crystal  symmetry  method  result
Rh2O3(II)-type Fe₂O₃  Pbcn, #60  r2SCAN meta-GGA  unit cell volume 200.0 Å³; number of atoms in the cell 20; volume per atom 9.999 Å³
Hg2ZnS3  Cmc21  HSE06 hybrid DFT  unit cell volume (24 atoms) 569.0 Å³
cubic GeSi₇  P4̄3m, #215  PET-OMat-S (machine-learned potential)  unit cell volume 166.1 Å³; number of formula units Z 1
SrCa3FePtO8  Amm2  GGA-PBEsol  unit-cell volume 349.2 Å³; number of formula units Z 2